Calculated properties

CaFeO2Br (P4/nmm)
functional: r2SCAN+rVV10
volume of the conventional unit cell: 167.8 Å³
number of formula units Z: 2
volume per atom: 16.78 Å³

HoAu2 (I4/mmm)
functional: PET-OMat (a learned potential that was trained on PBE), at its own relaxed structure and not DFT's
unit cell volume: 125.5 Å³
number of atoms in the cell: 6

GeS2Sr (Pm, #6)
functional: r2SCAN
unit cell volume: 94.00 Å³
number of atoms in the cell: 4

Ge2Mo3SiTi3 (P-62m, #189)
functional: PBEsol
conventional cell volume: 136.0 Å³
number of atoms in the cell: 9

mercury(II) fluoride (Fm-3m, #225)
functional: r2SCAN
volume of the unit cell (Z = 4): 172.1 Å³
volume per atom: 14.35 Å³

L12 AuFe3
functional: AM05
unit-cell volume (4 atoms): 51.06 Å³

fluorite-type CoSi2 (Fm-3m)
functional: PBE+rVV10L
cell volume: 153.0 Å³
number of atoms in the cell: 12

Li2PtGa (F-43m)
functional: PBE
volume of the conventional unit cell (Z = 4): 223.5 Å³